At the GGA-PBEsol level, tetragonal MgKAsO4 in #82 shows a volume of the conventional unit cell of 246.8 Å³ and a number of formula units Z of 2. At the PET-OMAD-S (machine-learned potential) level, monoclinic In2ScY9N12 in #12 shows a volume of the conventional unit cell of 658.3 Å³ and a number of atoms in the cell of 48.